With r2SCAN+rVV10, we obtain for triclinic C20H26CdN4O12S2 (space group P-1) an electron DOS effective mass of 13 mₑ, a Nc at 300 K of 1.2e+21 cm^-3, an energy offset of the second conduction band from the first of 0.52 eV, a mh of 20 mₑ, a hole density-of-states effective mass of 10 mₑ and a VB effective density of states at 300 K of 8.4e+20 cm^-3.

Calculations on orthorhombic Cl5 I1 Ti2 (space group Amm2) with r2SCAN+U+rVV10 yield an electron DOS effective mass of 14 mₑ, a Nc at 300 K of 1.3e+21 cm^-3, an energy offset of the next same-spin conduction band of 0.00 eV, a mh of 2.2 mₑ, a hole density-of-states effective mass of 4.9 mₑ and a VB effective density of states at 300 K of 2.7e+20 cm^-3.